First-principles data

compound; symmetry; functional; volume of the conventional unit cell [Å³]; number of formula units Z
hexagonal BaMg3S4; P6_3/mmc; SevenNet-0 (machine-learned potential); 340.2; 2